[r2SCAN meta-GGA] Hf3NbN4 (Fmmm): unit cell volume = 725.8 Å³, number of atoms in the cell = 64
[r2SCAN meta-GGA] Cd2Hg2SeTe3 (R-3m): unit cell volume (hexagonal axes) = 651.7 Å³, number of atoms in the cell = 24
[r2SCAN meta-GGA] La3AlC3 (Pnma): unit cell volume = 520.0 Å³, number of formula units Z = 4
[r2SCAN meta-GGA] Ir2CuNi (Pmm2): unit cell volume (4 atoms) = 51.52 Å³
[BLYP] MgHg3Te4 (P3m1): unit cell volume = 308.7 Å³, number of atoms in the cell = 8, volume per atom = 38.59 Å³
[SCAN] LiScO2 (R-3m): unit cell volume (hexagonal axes) = 121.6 Å³, number of formula units Z = 3
[MACE-MPA-0 (machine-learned potential)] MgCuO2 (Ama2): volume of the conventional unit cell (32 atoms) = 402.4 Å³
[r2SCAN meta-GGA] TiNbMoZn (P4mm): unit cell volume (4 atoms) = 64.01 Å³, volume per atom = 16.00 Å³
[DFT (PBEsol)] CsNSe (Amm2): volume of the conventional unit cell = 158.4 Å³, number of formula units Z = 2
[DFT (PBE)] PdSe2 (Pa-3): unit cell volume = 246.3 Å³, number of formula units Z = 4, volume per atom = 20.53 Å³
[r2SCAN+rVV10] MgHgSn (F-43m): conventional cell volume = 309.6 Å³, number of atoms in the cell = 12, volume per atom = 25.80 Å³
[SevenNet-l3i5 (machine-learned potential)] Fe2RuAl3 (P4/mmm): unit cell volume = 73.56 Å³, number of formula units Z = 1, volume per atom = 12.26 Å³
[r2SCAN meta-GGA] Nb2MoMn (Fm-3m): volume of the conventional unit cell (16 atoms) = 250.9 Å³
[r2SCAN+D4] ZrTe2Br5 (C2/m): unit cell volume = 1121 Å³, number of atoms in the cell = 32
[DFT (PBEsol)] BaMn2P2O (P4/mmm): unit cell volume = 96.23 Å³, number of formula units Z = 1
[r2SCAN meta-GGA] Mn2Sn3O8 (C2/m): volume of the conventional unit cell = 336.4 Å³, number of formula units Z = 2, volume per atom = 12.94 Å³
[r2SCAN+U] Co3Sb4O6F6 (R3): unit cell volume (hexagonal axes) = 819.7 Å³, number of formula units Z = 3
[r2SCAN+rVV10] BiSeI (Cmc21): volume of the unit cell = 863.5 Å³, number of formula units Z = 8
[mBEEF] HfV2N (Cmmm): unit-cell volume = 103.4 Å³, number of atoms in the cell = 8
[HSE06 hybrid DFT] CuMnAs (P4/nmm) (remark: not the ground state; doubtful: it relaxed to a cell whose proportions differ from the given one's by over 8%): unit cell volume (Z = 2) = 97.21 Å³, volume per atom = 16.20 Å³
[r2SCAN+rVV10] AlCl2 (Pnna): cell volume V (Z = 8) = 657.1 Å³
[DFT (PBEsol)] Li2TaNbO6 (R3): unit-cell volume (hexagonal axes) = 630.6 Å³, number of formula units Z = 6
[r2SCAN+U] olivine-type BeAl2O4: unit cell volume (28 atoms) = 227.6 Å³, volume per atom = 8.130 Å³
[r2SCAN meta-GGA] YSc2Ga4 (I4/mmm): cell volume (14 atoms) = 278.7 Å³